At the r2SCAN level, AlRuO4 [P2_1/c, No. 14] shows a slope of Eg versus pressure of -6.7 meV/GPa, a calculated band-gap deformation potential dE_g/d ln V of 1.56 eV, a calculated slope of the minimum direct gap vs. ln(V/V0) of 1.26 eV, a normalized volume derivative of the magnetic moment, (V/M)(dM/dV) of 0.62 and a bulk modulus of 233 GPa.

According to r2SCAN, K4(H3PO4)(HSO4)2(SO4) [P1, No. 1] has a slope of Eg versus pressure of 148 meV/GPa, a calculated band-gap deformation potential dE_g/d ln V of -3.74 eV, a calculated slope of the minimum direct gap vs. ln(V/V0) of -3.75 eV and a bulk modulus of 25.2 GPa.

According to r2SCAN, Na5Gd4Si4O16F [I-4, No. 82] has a slope of Eg versus pressure of 53.5 meV/GPa, a calculated band-gap deformation potential dE_g/d ln V of -5.93 eV, a calculated slope of the minimum direct gap vs. ln(V/V0) of -6.03 eV, a normalized volume derivative of the magnetic moment, (V/M)(dM/dV) of 0.01 and a bulk modulus of 111 GPa.

According to r2SCAN, GaAlP2 [P-4m2] has a slope of Eg versus pressure of -18.4 meV/GPa, a calculated band-gap deformation potential dE_g/d ln V of 1.64 eV, a calculated slope of the minimum direct gap vs. ln(V/V0) of 1.74 eV and a bulk modulus of 89.1 GPa.

At the r2SCAN+U+rVV10 level, ZnCr2F12 [P-1, No. 2] shows a slope of Eg versus pressure of -24.8 meV/GPa, a calculated band-gap deformation potential dE_g/d ln V of 0.67 eV, a calculated slope of the minimum direct gap vs. ln(V/V0) of 0.91 eV, a normalized volume derivative of the magnetic moment, (V/M)(dM/dV) of 0.00 and a bulk modulus of 27.2 GPa.

At the r2SCAN+rVV10 level, TlLuTe2 [R-3m] shows a slope of Eg versus pressure of -136 meV/GPa, a calculated band-gap deformation potential dE_g/d ln V of 5.10 eV, a calculated slope of the minimum direct gap vs. ln(V/V0) of 4.02 eV and a bulk modulus of 37.6 GPa.

At the r2SCAN level, AgVO2(SeO3) [Pbcm] shows a slope of Eg versus pressure of -90.4 meV/GPa, a calculated band-gap deformation potential dE_g/d ln V of 3.88 eV, a calculated slope of the minimum direct gap vs. ln(V/V0) of 3.89 eV and a bulk modulus of 42.9 GPa.

At the r2SCAN+U+rVV10 level, C4H6Mn2O6 [P2_1/c, No. 14] shows a slope of Eg versus pressure of -28.9 meV/GPa, a calculated band-gap deformation potential dE_g/d ln V of 1.15 eV, a normalized volume derivative of the magnetic moment, (V/M)(dM/dV) of 0.03 and a bulk modulus of 39.9 GPa.

At the r2SCAN+rVV10 level, BaSrAgBi [F-43m, No. 216] shows a slope of Eg versus pressure of -30.3 meV/GPa, a calculated band-gap deformation potential dE_g/d ln V of 1.01 eV, a calculated slope of the minimum direct gap vs. ln(V/V0) of 0.89 eV and a bulk modulus of 33.4 GPa.

According to r2SCAN, Ba3CuSb2O9 [Cmc2_1, No. 36] has a slope of Eg versus pressure of 20.0 meV/GPa, a calculated band-gap deformation potential dE_g/d ln V of -2.41 eV, a calculated slope of the minimum direct gap vs. ln(V/V0) of -2.41 eV, a normalized volume derivative of the magnetic moment, (V/M)(dM/dV) of 0.13 and a bulk modulus of 120 GPa.

According to r2SCAN, NaLaGa4S8 [Fddd, No. 70] has a slope of Eg versus pressure of 9.2 meV/GPa, a calculated band-gap deformation potential dE_g/d ln V of -0.36 eV, a calculated slope of the minimum direct gap vs. ln(V/V0) of -0.36 eV and a bulk modulus of 39.1 GPa.

According to r2SCAN, K6Na15Tl18H [Pm-3, No. 200] has a slope of Eg versus pressure of -16.6 meV/GPa, a calculated band-gap deformation potential dE_g/d ln V of 0.30 eV, a calculated slope of the minimum direct gap vs. ln(V/V0) of -0.32 eV and a bulk modulus of 17.9 GPa.

At the r2SCAN+rVV10 level, CdBr2 [R-3m, No. 166] shows a slope of Eg versus pressure of 3.6 meV/GPa, a calculated band-gap deformation potential dE_g/d ln V of -0.07 eV, a calculated slope of the minimum direct gap vs. ln(V/V0) of -0.07 eV and a bulk modulus of 19.3 GPa.

According to r2SCAN, ZnCo2S4 [Fd-3m] has a slope of Eg versus pressure of -9.0 meV/GPa, a calculated band-gap deformation potential dE_g/d ln V of 1.05 eV and a bulk modulus of 117 GPa.

At the r2SCAN+U level, Sr4CoHfO8 [Cmmm, No. 65] shows a slope of Eg versus pressure of 2.8 meV/GPa, a calculated band-gap deformation potential dE_g/d ln V of -0.37 eV, a calculated slope of the minimum direct gap vs. ln(V/V0) of -0.37 eV, a normalized volume derivative of the magnetic moment, (V/M)(dM/dV) of 1.36 and a bulk modulus of 135 GPa.

According to r2SCAN+rVV10, C19H24Cl2N2O9 [P1, No. 1] has a slope of Eg versus pressure of -9.0 meV/GPa, a calculated band-gap deformation potential dE_g/d ln V of 0.12 eV, a calculated slope of the minimum direct gap vs. ln(V/V0) of -0.16 eV and a bulk modulus of 13.3 GPa.